DFT results

orthorhombic-I TiO2 / HSE06, on the structure from r2SCAN, of the electrons alone, at long wavelengths / HSE06 birefringence: 0.186 / n_HSE06: 2.557; vs experiment: size of the birefringence = 0.1173 (brookite, at 589 nm, 298 K), refractive index = 2.7 (brookite)
trigonal Ta2Zn4O9 [P-3c1] / HSE06, on the structure from r2SCAN, of the electrons alone, at long wavelengths / HSE06 birefringence: 0.072 / n_HSE06: 2.044
CdZnGe2As4 [I-4] / HSE06, on the structure from r2SCAN, of the electrons alone, at long wavelengths / HSE06 birefringence: 0.075 / n_HSE06: 3.541